Calculated properties

Q: What does r2SCAN+rVV10 give for indium (space group P4$_{1}$32)?
A: The enthalpy of formation is 0.03 eV per atom.

Q: What does SevenNet-0 (machine-learned potential) give for Ru$_{3}$Ag$_{2}$Cu$_{2}$ (space group I4mm)?
A: The enthalpy of formation is 0.31 eV per atom.

Q: What does DFT-PBE give for NaCaB$_{5}$O$_{6}$(OH)$_{6}$·5H$_{2}$O (space group P-1)?
A: The enthalpy of formation is -1.64 eV per atom.

Task: estimate the PET-OMat-S (machine-learned potential) result for RhPtGe (space group F-43m).
Answer: enthalpy of formation -0.46 eV per atom

Task: estimate the DFT-r2SCAN result for Hf$_{4}$ZnC$_{2}$N (space group P6$_{3}$/mmc).
Answer: enthalpy of formation -1.10 eV per atom

Q: What does DFT-r2SCAN give for LaMg2Au4Zn (space group R-3m)?
A: The enthalpy of formation is -0.61 eV per atom.

Q: What does DFT-r2SCAN give for Dy$_{3}$NiAl$_{3}$Ge$_{2}$ (space group P-62m)?
A: The enthalpy of formation is -0.82 eV per atom.

Task: estimate the DFT-r2SCAN result for AgTiNbO$_{5}$ (space group P2$_{1}$/c).
Answer: enthalpy of formation -2.52 eV per atom

Task: estimate the DFT-PBEsol result for ZrCuSiP (space group P4/nmm).
Answer: enthalpy of formation -0.82 eV per atom

Task: estimate the DFT-r2SCAN result for AgHg3Ti3NbO12 (space group R-3).
Answer: enthalpy of formation -2.08 eV per atom

Task: estimate the DFT-r2SCAN result for Hf2CuAl (space group P4/mmm).
Answer: enthalpy of formation -0.24 eV per atom

Task: estimate the DFT-r2SCAN result for Sr$_{3}$Si$_{8}$P$_{14}$ (space group P2$_{1}$/c).
Answer: enthalpy of formation -0.52 eV per atom